Calculated properties

When RbNbBr6 [F-43m] is calculated with r2SCAN+rVV10, the volume of the unit cell (32 atoms) is 1129 Å³.
We ran r²SCAN on CsKMgPb [Amm2] and found that its volume of the unit cell (Z = 4) is 721.5 Å³.
We ran EAM (force field) on Ta2W4Mo [R-3m] and found that its volume of the unit cell (hexagonal axes, 21 atoms) is 343.7 Å³.
We ran SevenNet-l3i5 (machine-learned potential) on Co2CuAl2 [I4/mmm] and found that its volume of the unit cell is 123.9 Å³ and its number of atoms in the cell is 10.
When CaLaZnIn [F-43m] is calculated with HSE06, the volume of the unit cell is 450.8 Å³, the number of formula units Z is 4 and the volume per atom is 28.17 Å³.
We ran SevenNet-0 (machine-learned potential) on PrFeSi [P4/nmm] (remark: doubtful: it relaxed to a cell whose proportions differ from the given one's by over 8%) and found that its volume of the unit cell is 118.3 Å³, its number of atoms in the cell is 6 and its volume per atom is 19.72 Å³.
When KBa2AcS4 [P2/m] is calculated with r2SCAN+rVV10, the volume of the unit cell (Z = 1) is 249.4 Å³ and the volume per atom is 31.17 Å³.
When AlSi₆As [R3m] is calculated with r2SCAN+rVV10, the volume of the unit cell (hexagonal axes, Z = 3) is 503.0 Å³.